DFT results

formula, space group, functional, result
AgCuSb, F-43m, MACE-MPA-0 (machine-learned potential), unit-cell volume 242.3 Å³; number of atoms in the cell 12
MnCoP, Pnma, GGA-PBEsol, unit-cell volume (12 atoms) 130.0 Å³
LuScTe2, R-3m, SevenNet-0 (machine-learned potential), "unit-cell volume (hexagonal axes, Z = 3) 319.8 Å³"
Y5Sc4Pd4, I4/m, r²SCAN, unit-cell volume (Z = 2) 628.2 Å³; volume per atom 24.16 Å³
Ba3Ni2O6, I4/mmm, GGA-PBEsol, unit-cell volume 320.7 Å³; number of atoms in the cell 22
ScCoSi, P4/nmm, HISS, unit-cell volume (6 atoms) 89.30 Å³
rock-salt ZnS, Fm-3m, MACE-MPA-0 (machine-learned potential), unit-cell volume 132.1 Å³; number of atoms in the cell 8; volume per atom 16.51 Å³
Bi3Sb2Br5F10, C2/m, r2SCAN+rVV10, unit-cell volume 1586 Å³; number of formula units Z 4